Computed values

formula & symmetry & theory & linear specific heat coefficient γ [mJ/(mol K²)] \\
\hline
Ni4ZnAs3 & P-6m2 & PBEsol+DMFT & 16.376 \\